Simulation summary

At the AM05 level, Sc<sub>3</sub>C<sub>2</sub>Cl in P-3m1, No. 164 shows a conventional cell volume (Z = 1) of 88.00 Å³.

At the r2SCAN level, Th<sub>2</sub>C in R-3m, No. 166 shows a conventional cell volume (hexagonal axes, Z = 3) of 224.4 Å³.

At the PBEsol level, NdAuSn in P6<sub>3</sub>mc, No. 186 shows a conventional cell volume (6 atoms) of 145.0 Å³ and a volume per atom of 24.17 Å³.

According to r2SCAN+rVV10, Y<sub>2</sub>TeSe in P6<sub>3</sub>/mmc, No. 194 has a conventional cell volume of 209.1 Å³, a number of atoms in the cell of 8 and a volume per atom of 26.14 Å³.

According to PBE, Mn<sub>4</sub>Ni<sub>4</sub>P<sub>7</sub> in I4/mmm, No. 139 has a conventional cell volume of 730.2 Å³ and a number of formula units Z of 4.

At the HSE06+D3 level, tungsten(IV) telluride (WTe<sub>2</sub>) in R3m, No. 160 shows a conventional cell volume (hexagonal axes, Z = 3) of 209.1 Å³ and a volume per atom of 23.23 Å³.

According to r2SCAN+U, ZnFe<sub>3</sub>O(PO<sub>4</sub>)<sub>3</sub> in P2<sub>1</sub>/m, No. 11 has a conventional cell volume of 462.8 Å³ and a number of atoms in the cell of 40.

At the r2SCAN level, EuNiSn<sub>3</sub> in I4mm, No. 107 shows a conventional cell volume of 238.8 Å³ and a number of atoms in the cell of 10.

According to r2SCAN, FeGaO(PO<sub>4</sub>) in C2/m, No. 12 has a conventional cell volume of 384.3 Å³, a number of atoms in the cell of 32 and a volume per atom of 12.01 Å³.

According to r2SCAN, tetragonal AgBe4Cu5 in #83 has a conventional cell volume of 106.3 Å³ and a number of atoms in the cell of 10.

At the PBEsol level, Ta<sub>11</sub>Nb in Cmmm, No. 65 shows a conventional cell volume (24 atoms) of 424.1 Å³.

According to r2SCAN, beta-cupric selenide has a conventional cell volume of 470.9 Å³ and a number of atoms in the cell of 24.

According to r2SCAN+rVV10, Zr8N7 in C2/m has a conventional cell volume of 384.3 Å³ and a number of atoms in the cell of 30.

According to PBEsol+D3(BJ)-ATM, ZnHg<sub>3</sub>Te<sub>4</sub> in P-43m, No. 215 has a conventional cell volume of 253.3 Å³, a number of formula units Z of 1 and a volume per atom of 31.66 Å³.

According to r2SCAN, Cs<sub>3</sub>Al<sub>3</sub>OSe<sub>4</sub>S in P2<sub>1</sub>/c, No. 14 has a conventional cell volume (48 atoms) of 1528 Å³.

According to PBEsol, BaCaMnZn<sub>2</sub>As<sub>2</sub>O<sub>2</sub> in I4mm, No. 107 has a conventional cell volume (18 atoms) of 311.3 Å³.

According to rVV10, CoPtSe<sub>4</sub> in P2/m, No. 10 has a conventional cell volume of 121.0 Å³ and a number of formula units Z of 1.

According to HSE06+D3, Ga4Se3S in P2/m has a conventional cell volume of 373.1 Å³, a number of formula units Z of 2 and a volume per atom of 23.32 Å³.

According to MACE-MPA-0 (machine-learned potential), CoNiP in P4/nmm has a conventional cell volume of 67.25 Å³, a number of formula units Z of 2 and a volume per atom of 11.21 Å³.

At the r2SCAN+rVV10 level, ZnIn2Te4 in I-42m shows a conventional cell volume of 470.0 Å³ and a number of atoms in the cell of 14.

At the r2SCAN level, potassium hexafluorophosphate (KPF<sub>6</sub>) in R-3, No. 148 shows a conventional cell volume (hexagonal axes) of 310.6 Å³ and a number of formula units Z of 3.

According to r2SCAN+rVV10, ScB<sub>3</sub>O<sub>6</sub> in Ibam, No. 72 has a conventional cell volume of 353.2 Å³, a number of formula units Z of 4 and a volume per atom of 8.830 Å³.

At the r2SCAN level, NaCuCoSe<sub>2</sub> in P3m1, No. 156 shows a conventional cell volume (Z = 1) of 98.50 Å³.

According to PET-OMat-S (machine-learned potential), Cs2BaTiS4 in P-3m1 has a conventional cell volume (8 atoms) of 241.1 Å³ and a volume per atom of 30.14 Å³.